DFT results

[r2SCAN+rVV10] intermetallic Ta3Pd6Hg2 in Immm, orthorhombic: unit-cell volume (Z = 2) = 360.4 Å³
[GGA-PBE] intermetallic CoNiCu2 in Pmm2, orthorhombic: unit-cell volume = 90.90 Å³, number of formula units Z = 2, volume per atom = 11.36 Å³
[GGA-PBEsol] rubidium gold chloride Rb2AuCl in Fm-3m, cubic: unit-cell volume = 506.5 Å³, number of atoms in the cell = 16
[r²SCAN] SrCu2GeS4 in P3221, trigonal: unit-cell volume = 496.3 Å³, number of atoms in the cell = 24